Q: What does B3PW91 give for BiHg₃ClI₂ (Pm)?
A: The unit cell volume (Z = 1) is 288.0 Å³.

Task: estimate the MACE-MPA-0 (machine-learned potential) result for PdCo₂Fe (Pmm2).
Answer: volume of the unit cell 50.36 Å³ and number of formula units Z 1